Within WC, AlIrZrMg (space group No. 216) (remark: without LO-TO splitting) is found to have a highest Γ-point phonon frequency of 334 cm⁻¹.